Formula  Space group  Functional  Result
NaCo2F6  C2/m  r2SCAN+U  cobalt 3d occupation number per atom 6.9; occupied Co 3d band center relative to the valence band maximum -4.18 eV; fluorine 2p occupation number per atom 5.7; occupied F 2p band center relative to the valence band maximum -3.96 eV
Sc3CuAl3Si2  P-62m  r²SCAN  scandium 3d occupation number per atom 2.0; mean energy of the filled scandium 3d states measured from the Fermi level -2.22 eV; copper 3d occupation number per atom 9.7; mean energy of the filled copper 3d states measured from the Fermi level -4.23 eV; aluminum 3p occupation number per atom 2.4; mean energy of the filled aluminum 3p states measured from the Fermi level -3.89 eV
La3Rh3Si2  Pnma  r²SCAN  silicon 3p occupation number per atom 2.8; mean energy of the filled silicon 3p states measured from the Fermi level -3.03 eV
In14SnBi  P4/mmm  r²SCAN  tin 5p occupation number per atom 2.3; mean energy of the filled tin 5p states measured from the Fermi level -3.01 eV; bismuth 6s occupation number per atom 1.8; mean energy of the filled bismuth 6s states measured from the Fermi level -10.64 eV; bismuth 6p occupation number per atom 3.0; mean energy of the filled bismuth 6p states measured from the Fermi level -2.94 eV
Mg3IrPd2In3  P-62m  r²SCAN  indium 5p occupation number per atom 2.6; mean energy of the filled indium 5p states measured from the Fermi level -3.22 eV
Mo4GaGeC2  P-6m2  r²SCAN  germanium 4s occupation number per atom 1.4; mean energy of the filled germanium 4s states measured from the Fermi level -9.33 eV; germanium 4p occupation number per atom 2.7; mean energy of the filled germanium 4p states measured from the Fermi level -3.99 eV; carbon 2p occupation number per atom 3.1; mean energy of the filled carbon 2p states measured from the Fermi level -5.75 eV
Er2Ni2In  Cmmm  r²SCAN  indium 5p occupation number per atom 2.3; mean energy of the filled indium 5p states measured from the Fermi level -2.20 eV
Sc2Fe2Ga  Immm  r²SCAN  gallium 4p occupation number per atom 2.8; mean energy of the filled gallium 4p states measured from the Fermi level -2.88 eV
Np(HPO3)2  C2/m  r2SCAN+rVV10  neptunium 6d occupation number per atom 1.4; occupied Np 6d band center relative to the valence band maximum -5.05 eV; neptunium 5f occupation number per atom 3.7; occupied Np 5f band center relative to the valence band maximum -0.82 eV; hydrogen 1s occupation number per atom 1.0; occupied H 1s band center relative to the valence band maximum -5.19 eV
CuNiF4  Cmmm  r2SCAN+U  copper 3d occupation number per atom 9.1; occupied Cu 3d band center relative to the valence band maximum -3.30 eV; nickel 3d occupation number per atom 8.1; occupied Ni 3d band center relative to the valence band maximum -2.35 eV; fluorine 2p occupation number per atom 5.7; occupied F 2p band center relative to the valence band maximum -3.77 eV
RbNaAs2O6  C2/c  r²SCAN  rubidium 4p occupation number per atom 6.0; occupied Rb 4p band center relative to the valence band maximum -7.75 eV; arsenic 4s occupation number per atom 0.5; occupied As 4s band center relative to the valence band maximum -8.24 eV; arsenic 4p occupation number per atom 1.3; occupied As 4p band center relative to the valence band maximum -4.38 eV
La5Co2Zn2  Cmce  r²SCAN  zinc 3d occupation number per atom 9.9; mean energy of the filled zinc 3d states measured from the Fermi level -7.23 eV
ordered YGa0.5Al0.5  Fm-3m  r²SCAN  aluminum 3p occupation number per atom 2.1; mean energy of the filled aluminum 3p states measured from the Fermi level -2.15 eV
BaLa8Ir4  C2/m  r²SCAN  barium 5p occupation number per atom 5.9; mean energy of the filled barium 5p states measured from the Fermi level -14.67 eV; lanthanum 5d occupation number per atom 2.1; mean energy of the filled lanthanum 5d states measured from the Fermi level -2.15 eV; lanthanum 4f occupation number per atom 0.2; mean energy of the filled lanthanum 4f states measured from the Fermi level -2.41 eV
Na6PdAu2  R-3m  r²SCAN  palladium 4d occupation number per atom 9.7; mean energy of the filled palladium 4d states measured from the Fermi level -2.01 eV; gold 5d occupation number per atom 9.9; mean energy of the filled gold 5d states measured from the Fermi level -4.24 eV
Pt3Ga  I4/mcm  r²SCAN  platinum 5d occupation number per atom 8.9; mean energy of the filled platinum 5d states measured from the Fermi level -3.37 eV; gallium 4s occupation number per atom 1.2; mean energy of the filled gallium 4s states measured from the Fermi level -7.20 eV; gallium 4p occupation number per atom 2.1; mean energy of the filled gallium 4p states measured from the Fermi level -4.88 eV
ZrCo3  R-3m  r²SCAN  zirconium 4d occupation number per atom 3.2; mean energy of the filled zirconium 4d states measured from the Fermi level -2.67 eV; cobalt 3d occupation number per atom 7.8; mean energy of the filled cobalt 3d states measured from the Fermi level -2.64 eV
Y8CSe3S4  R-3m  r²SCAN  yttrium 4d occupation number per atom 2.1; carbon 2p occupation number per atom 3.4; mean energy of the filled carbon 2p states measured from the Fermi level -2.62 eV; selenium 4p occupation number per atom 4.6; mean energy of the filled selenium 4p states measured from the Fermi level -5.08 eV; sulfur 3p occupation number per atom 4.7
Cd2Ru(CN)6  P-31m  r²SCAN  cadmium 4d occupation number per atom 9.9; occupied Cd 4d band center relative to the valence band maximum -7.11 eV; ruthenium 4d occupation number per atom 7.0; occupied Ru 4d band center relative to the valence band maximum -2.18 eV; carbon 2p occupation number per atom 2.4; occupied C 2p band center relative to the valence band maximum -3.60 eV
Cu7Zn4Ga  P-1  r²SCAN  gallium 4p occupation number per atom 3.1; mean energy of the filled gallium 4p states measured from the Fermi level -4.11 eV
La5Pt2In  I4/mcm  r²SCAN  indium 5s occupation number per atom 1.2; mean energy of the filled indium 5s states measured from the Fermi level -5.33 eV; indium 5p occupation number per atom 2.3; mean energy of the filled indium 5p states measured from the Fermi level -1.15 eV
C30H28N6NiO4S2  P-1  r2SCAN+rVV10  carbon 2p occupation number per atom 2.7; occupied C 2p band center relative to the valence band maximum -5.85 eV; oxygen 2p occupation number per atom 4.3; occupied O 2p band center relative to the valence band maximum -6.03 eV; sulfur 3p occupation number per atom 4.3; occupied S 3p band center relative to the valence band maximum -2.90 eV
SrMn4O8  C2/m  r2SCAN+U  manganese 3d occupation number per atom 4.8; occupied Mn 3d band center relative to the valence band maximum -4.44 eV; oxygen 2p occupation number per atom 5.0; occupied O 2p band center relative to the valence band maximum -3.77 eV
Sr3Mg6Zn5  Pmmn  r²SCAN  zinc 3d occupation number per atom 10; mean energy of the filled zinc 3d states measured from the Fermi level -7.27 eV